C16H19I3N2 (C2/m) | r²SCAN+rVV10 | volume: 11.5 Å³ per atom
ThNiIn (P-62m) | PBEsol+SOC | superconducting gap: 0.032 meV | London penetration depth: 87 nm | coherence length: 1500 nm | Sommerfeld coefficient with phonon enhancement: 5.8 mJ/(K² mol of formula units) | states of both spins at Fermi level: 0.58 per eV per atom | plasma energy: 2.7 eV
triclinic US2O9 (No. 2) | DFT (r2SCAN) | elastic constant (C11): 35.4 GPa | elastic constant (C12): 19.8 GPa | elastic constant (C13): 24.6 GPa | elastic constant (C22): 91.3 GPa | elastic constant (C23): 20.4 GPa | elastic constant (C33): 47.0 GPa
Rb4PtO4 (I4/m) | DFT (r2SCAN) | volume: 20.7 Å³ per atom